DFT results

FePd6Mn in P4/mmm | OFR2 | net moment: 1.11 μB/atom
Au4Cd3Zn in Im-3m, cubic | r2SCAN meta-GGA | net moment: 0.00 μB/atom
MnRu2Sb in P4/mmm, tetragonal | v2-sregTM | net moment: 0.99 μB/atom
SrMg8Ir4 in I4/mmm, tetragonal | r2SCAN meta-GGA | net moment: 0.00 μB/atom
BaMnC in P4/nmm, tetragonal | r²SCAN+rVV10 | net moment: 0.00 μB/atom
CaMn2SnO6 in R3, rhombohedral | HSE06 hybrid DFT | net moment: 0.00 μB/atom
TiCo7 in P-6m2, hexagonal, +1.5% biaxial strain in the (0001) plane | DFT (PBEsol) (remark: doubtful) | net moment: 1.05 μB/atom
CrNi6Zn3 in P21/m | r2SCAN meta-GGA | net moment: 0.00 μB/atom
Co4GaS8 in F-43m, cubic | r2SCAN meta-GGA | net moment: 0.07 μB/atom
CsAgFeCl6 in C2, monoclinic | r²SCAN+U+rVV10 | net moment: 0.00 μB/atom
Pd in Fm-3m, cubic | SCAN | net moment: 0.46 μB/atom
RbMnBiCl6 in P312 | DFT-LDA | net moment: 0.56 μB/atom
Hf2MnPt9 in P4/mmm, spins alternating (001) planes | r2SCAN meta-GGA | net moment: 0.00 μB/atom
NiCoS4 in P21/c | r2SCAN meta-GGA | net moment: 0.17 μB/atom
K4PuO5 in P-1 | r2SCAN meta-GGA | net moment: 0.20 μB/atom
Y2CuSi in Amm2, orthorhombic | r2SCAN meta-GGA | net moment: 0.09 μB/atom